Simulation summary

Calculations on Fm-3m BaF2(111) on Fm-3m Ir(110) with r2SCAN+rVV10 (remark: this method missed its lab check) yield a static permittivity of the film along the normal of 7.40.